{"formula": "Pr2Fe17 (Th2Zn17 type, R-3m, hexagonal axes, 57 atoms per cell)", "source": "experimental", "unit cell volume [Å³]": 790}